When NbZrO4 (space group #12) is calculated with r²SCAN, the mean Bader charge on zirconium atoms is 2.63 e, the mean Bader charge on niobium atoms is 2.47 e and the mean Bader charge on oxygen atoms is -1.28 e.
When C6H6CdCl2N4 (space group #14) is calculated with r2SCAN+rVV10 shifted to the HSE06 gap, the direct absorption edge (α = 1 μm⁻¹) is 4.23 eV, the calculated absorption onset energy minus bandgap is 0.01 eV, the direct absorption edge (α = 10 μm⁻¹) is 4.23 eV, the coefficient of direct absorption for 589 nm light is 0.00 per μm and the photovoltaic efficiency limit of a 0.5 μm film from direct optical transitions is 0.0 %.
We ran HSE06 on Y4Zr3O12 (space group P1) and found that its calculated electronic band gap is 5.9 eV.
When the (100) surface of TaRuCo2 (space group I4/mmm) (7.4 Å film) is calculated with HISS (remark: doubtful: it includes the strain energy of another functional's geometry), the specific surface energy is 3.4 J m-2.
We ran r2SCAN+U on Pd2CuBaF8 (space group #2) and found that its distance to the convex hull is 65 meV/atom and its ρ is 5.25 g cm⁻³.
When Zr6FeRu5 (space group Immm) is calculated with r²SCAN, the ΔEf is -0.6 eV/atom.
When SnMn2CsBr8 (space group #147) is calculated with r2SCAN+U+rVV10, the mn* parallel to the (001) plane is 0.51 m0 and the me* along c is 0.26 m0.
We ran r²SCAN on WCrK2N4 (space group #1) and found that its distance to the convex hull is 36 meV/atom, its cohesive energy (E_coh) is 4.67 eV/atom, its ρ is 4.58 g cm⁻³ and its ΔEf with SOC is -0.625 eV/atom.